AlIn6GaN8 [P3m1] by r2SCAN → cell volume V 230.4 Å³, number of atoms in the cell 16
Y3TiRu4 [P4/mmm] by LAK → cell volume 153.3 Å³, number of formula units Z 1
TlBi [R-3m] by revTPSS → volume of the unit cell (hexagonal axes, 6 atoms) 180.0 Å³
DyScCuAg3 [P4mm] by r2SCAN → cell volume V 113.3 Å³, number of formula units Z 1, volume per atom 18.89 Å³
LaYB2N4 [R32] by r2SCAN+rVV10 → cell volume (hexagonal axes, 72 atoms) 864.0 Å³
germanium oxide [I41/amd] by PW91 → unit cell volume (Z = 4) 130.3 Å³
ZrSeTe [P63mc] by vdW-DF-cx → unit cell volume 166.5 Å³, number of atoms in the cell 6
Ti4C3O [Cmmm] by GFN1-xTB (tight binding) → unit-cell volume (Z = 2) 156.9 Å³, volume per atom 9.808 Å³
theta-Ga2Cu by PBEsol → unit-cell volume (Z = 1) 48.28 Å³
Sr3Mg4In4 [Immm] by r2SCAN → volume of the unit cell 645.0 Å³, number of formula units Z 2
Cd6SSe3Te2 [C2/m] by PBEsol → unit-cell volume (Z = 2) 561.6 Å³
WMo4 [Fmmm] by PBEsol → unit cell volume 308.5 Å³, number of atoms in the cell 20, volume per atom 15.42 Å³
Nb2BAs [R3m] by r2SCAN → unit-cell volume (hexagonal axes) 178.3 Å³, number of formula units Z 3
TiFeCo2 [Fm-3m] by r2SCAN → cell volume 197.4 Å³, number of formula units Z 4
HgCdIn6Ge6Sb2O28 [R-3m] by r2SCAN → unit cell volume (hexagonal axes) 1453 Å³, number of formula units Z 3, volume per atom 11.01 Å³
Zn2SnGeO6 [R3] by rigid-ion Morse (force field) → unit cell volume (hexagonal axes) 306.4 Å³, number of atoms in the cell 30
M'-type yttrium tantalate by MACE-MPA-0 (machine-learned potential) → unit cell volume 152.8 Å³, number of atoms in the cell 12
alunite (KAl3(SO4)2(OH)6) by rVV10 → unit cell volume (hexagonal axes) 739.4 Å³, number of atoms in the cell 78
K3RbLi4Te4 [I4mm] by PBEsol → volume of the unit cell (24 atoms) 711.8 Å³, volume per atom 29.66 Å³
Ge3Sb2SeS2Te3 [Cm] by PBEsol → unit cell volume (Z = 2) 578.3 Å³
MnP-type IrSi [Pnma] by r2SCAN+rVV10 → conventional cell volume 112.2 Å³, number of atoms in the cell 8
IrRhCu2 [P4mm] by revTPSS → unit cell volume 50.71 Å³, number of formula units Z 1
BaPdZn2 [R-3m] by HSE12s+SOC → conventional cell volume (hexagonal axes) 300.1 Å³, number of atoms in the cell 12
KCuMn3Se4 [Cmme] by r2SCAN → cell volume V (36 atoms) 949.7 Å³
NiV2Te4 [C2/m] by HSE06 → unit cell volume (Z = 2) 290.0 Å³
Nb3VO10 [C2/m] by r2SCAN → unit cell volume 858.5 Å³, number of atoms in the cell 56, volume per atom 15.33 Å³
Na3PO4 [Cc] by r2SCAN → volume of the unit cell 403.5 Å³, number of atoms in the cell 32, volume per atom 12.61 Å³
NiAl3O4(OH)4 [P-1] by r2SCAN → volume of the conventional unit cell 127.2 Å³, number of formula units Z 1
Ag2InSn [Cmmm] by r2SCAN → unit cell volume 168.9 Å³, number of atoms in the cell 8, volume per atom 21.11 Å³
Th2N2ClF [P4/nmm] by r2SCAN → cell volume (Z = 2) 213.4 Å³
CuAl3 [Pm-3m] by PET-OMAD-S (machine-learned potential) → conventional cell volume 58.83 Å³, number of formula units Z 1, volume per atom 14.71 Å³
Na3Pa2NpN6 [C2/m] by r2SCAN → volume of the unit cell (Z = 2) 368.2 Å³